DFT results

blue gold (AuIn$_2$) by r2SCAN meta-GGA => phonon entropy S$_{ph}$(50 K) 27.6 J/(mol K), phonon entropy S$_{ph}$(100 K) 65.1 J/(mol K), phonon entropy S$_{ph}$(200 K) 112.2 J/(mol K), phonon entropy S$_{ph}$(298 K) 141.3 J/(mol K), phonon entropy S$_{ph}$(600 K) 193.2 J/(mol K), phonon entropy S$_{ph}$(1000 K) 231.3 J/(mol K)
Pa$_3$Pd$_2$Si$_4$ (C2/m) by r2SCAN meta-GGA => E_above_hull 0.0 meV per atom, cohesive energy E$_c$ 5.82 eV atom⁻¹, DOS at the Fermi level 0.86 per eV per atom, bare Sommerfeld coefficient 18.27 mJ/(mol K²), volumetric mass density 9.78 g cm⁻³, spin-orbit-corrected formation energy per atom -0.740 eV atom⁻¹
Ni$_3$Cu (Pnma) by r2SCAN meta-GGA => E_above_hull 57 meV per atom, cohesive energy E$_c$ 4.41 eV atom⁻¹, DOS at the Fermi level 0.98 per eV per atom, bare Sommerfeld coefficient 9.28 mJ/(mol K²), volumetric mass density 9.28 g cm⁻³
half-Heusler VFeSb by r2SCAN meta-GGA => E_above_hull 66 meV per atom, cohesive energy E$_c$ 4.09 eV atom⁻¹, DOS at the Fermi level 0.22 per eV per atom, bare Sommerfeld coefficient 1.53 mJ/(mol K²), volumetric mass density 7.56 g cm⁻³, spin-orbit-corrected formation energy per atom -0.123 eV atom⁻¹
AgHgCdInS$_4$ (I$\bar{4}$) by r²SCAN+rVV10, harmonic => first phonon band gap edge ratio from r2SCAN (upper/lower, 1 when there is no gap) 1.5, zero-point energy (ZPE) calculated with r2SCAN 31.2 meV per atom, r2SCAN vibrational entropy at 298 K 313.6 J/(mol K)
InRhF$_6$ (C2/m) by r²SCAN+rVV10 => phonon entropy S$_{ph}$(50 K) 20.0 J/(mol K), phonon entropy S$_{ph}$(100 K) 58.4 J/(mol K), phonon entropy S$_{ph}$(200 K) 132.8 J/(mol K), phonon entropy S$_{ph}$(298 K) 192.8 J/(mol K), phonon entropy S$_{ph}$(600 K) 317.6 J/(mol K), phonon entropy S$_{ph}$(1000 K) 416.0 J/(mol K)
Ca3Cu3Ag (C2/m) by r2SCAN meta-GGA => E_above_hull 39 meV per atom, cohesive energy E$_c$ 3.10 eV atom⁻¹, DOS at the Fermi level 0.48 per eV per atom, bare Sommerfeld coefficient 7.84 mJ/(mol K²), volumetric mass density 4.43 g cm⁻³
BaAgSi (P213) by r2SCAN meta-GGA => E_above_hull 90 meV per atom, cohesive energy E$_c$ 3.54 eV atom⁻¹, DOS at the Fermi level 0.36 per eV per atom, bare Sommerfeld coefficient 2.55 mJ/(mol K²), volumetric mass density 5.51 g cm⁻³
AuIn$_2$Ga$_2$ (P4/mbm) by r2SCAN meta-GGA => E_above_hull 153 meV per atom, cohesive energy E$_c$ 2.81 eV atom⁻¹, DOS at the Fermi level 0.38 per eV per atom, bare Sommerfeld coefficient 4.50 mJ/(mol K²), volumetric mass density 8.82 g cm⁻³, spin-orbit-corrected formation energy per atom -0.038 eV atom⁻¹
double perovskite Sr2AlTaO6 (Fm-3m) by r²SCAN, harmonic => first phonon band gap edge ratio from r2SCAN (upper/lower, 1 when there is no gap) 1.16, zero-point energy (ZPE) calculated with r2SCAN 65.1 meV per atom, r2SCAN vibrational entropy at 298 K 203 J/(mol K)
PtMoO$_4$ (P$\bar{1}$) by PBEsol+DMFT => electronic specific heat coefficient C$_{el}$/T 4.896 mJ/(mol K²)
Ba$_2$AgAl$_3$ (Cm) by r2SCAN meta-GGA => E_above_hull 46 meV per atom, cohesive energy E$_c$ 3.21 eV atom⁻¹, DOS at the Fermi level 0.59 per eV per atom, bare Sommerfeld coefficient 8.34 mJ/(mol K²), volumetric mass density 4.38 g cm⁻³
FeCo$_3$Pt$_3$ (R3m), lattice parameters set to FeCo$_3$Ni$_3$ values by PBEsol+DMFT => electronic specific heat coefficient C$_{el}$/T 47.698 mJ/(mol K²)
Co$_3$Ni (P$\bar{6}$m2), at p = 4 GPa by PBEsol+DMFT => electronic specific heat coefficient C$_{el}$/T 51.36 mJ/(mol K²)
MnAl$_2$TiO$_6$ (R3) by r²SCAN+U => constant-volume heat capacity at 50 K 10 J/(mol K), constant-volume heat capacity at 100 K 48 J/(mol K), constant-volume heat capacity at 200 K 128 J/(mol K), constant-volume heat capacity at 298 K 176 J/(mol K), constant-volume heat capacity at 600 K 227 J/(mol K), constant-volume heat capacity at 1000 K 241 J/(mol K)
Zr$_4$TiCo (P4/mcc) by r2SCAN meta-GGA => E_above_hull 136 meV per atom, cohesive energy E$_c$ 5.36 eV atom⁻¹, DOS at the Fermi level 0.94 per eV per atom, bare Sommerfeld coefficient 13.32 mJ/(mol K²), volumetric mass density 6.48 g cm⁻³
CaLaCoNbO6 (Pc) by r²SCAN+U => phonon entropy S$_{ph}$(50 K) 13 J/(mol K), phonon entropy S$_{ph}$(100 K) 53 J/(mol K), phonon entropy S$_{ph}$(200 K) 141 J/(mol K), phonon entropy S$_{ph}$(298 K) 214 J/(mol K), phonon entropy S$_{ph}$(600 K) 368 J/(mol K), phonon entropy S$_{ph}$(1000 K) 491 J/(mol K)
BaAg$_2$Au$_9$ (R$\bar{3}$m) by r2SCAN meta-GGA => E_above_hull 46 meV per atom, cohesive energy E$_c$ 3.44 eV atom⁻¹, DOS at the Fermi level 0.27 per eV per atom, bare Sommerfeld coefficient 7.7 mJ/(mol K²), volumetric mass density 14.34 g cm⁻³, spin-orbit-corrected formation energy per atom -0.232 eV atom⁻¹
Sb$_2$O$_3$ (Pccn) by r2SCAN meta-GGA => phonon entropy S$_{ph}$(50 K) 18.5 J/(mol K), phonon entropy S$_{ph}$(100 K) 45.5 J/(mol K), phonon entropy S$_{ph}$(200 K) 92.5 J/(mol K), phonon entropy S$_{ph}$(298 K) 129.0 J/(mol K), phonon entropy S$_{ph}$(600 K) 205.5 J/(mol K), phonon entropy S$_{ph}$(1000 K) 267.0 J/(mol K); vs observed: standard entropy 246 J/(mol K) for Sb4O6 (orthorhombic, single crystal, 298 K)
ZnAl5 (P4/mmm) by r2SCAN meta-GGA => E_above_hull 14 meV per atom, cohesive energy E$_c$ 3.22 eV atom⁻¹, DOS at the Fermi level 0.32 per eV per atom, bare Sommerfeld coefficient 4.50 mJ/(mol K²), volumetric mass density 3.53 g cm⁻³
ZrTi$_2$Ni$_2$Pd$_2$As$_4$ (Pm) by r2SCAN meta-GGA => E_above_hull 42 meV per atom, cohesive energy E$_c$ 4.78 eV atom⁻¹, DOS at the Fermi level 0.24 per eV per atom, bare Sommerfeld coefficient 6.2 mJ/(mol K²), volumetric mass density 7.64 g cm⁻³
Nb3AsTe3 (P63/m) by r2SCAN meta-GGA => phonon entropy S$_{ph}$(50 K) 24.5 J/(mol K), phonon entropy S$_{ph}$(100 K) 83.3 J/(mol K), phonon entropy S$_{ph}$(200 K) 179.2 J/(mol K), phonon entropy S$_{ph}$(298 K) 243.6 J/(mol K), phonon entropy S$_{ph}$(600 K) 361.9 J/(mol K), phonon entropy S$_{ph}$(1000 K) 450.1 J/(mol K)
Dy2CuB8O16 (P21/c) by r2SCAN meta-GGA => phonon entropy S$_{ph}$(50 K) 22 J/(mol K), phonon entropy S$_{ph}$(100 K) 84 J/(mol K), phonon entropy S$_{ph}$(200 K) 230 J/(mol K), phonon entropy S$_{ph}$(298 K) 359 J/(mol K), phonon entropy S$_{ph}$(600 K) 686 J/(mol K), phonon entropy S$_{ph}$(1000 K) 986 J/(mol K)
UReC2 (Pnma) by r2SCAN meta-GGA => E_above_hull 0.0 meV per atom, cohesive energy E$_c$ 7.32 eV atom⁻¹, DOS at the Fermi level 0.48 per eV per atom, bare Sommerfeld coefficient 4.56 mJ/(mol K²), volumetric mass density 15.09 g cm⁻³, spin-orbit-corrected formation energy per atom -0.292 eV atom⁻¹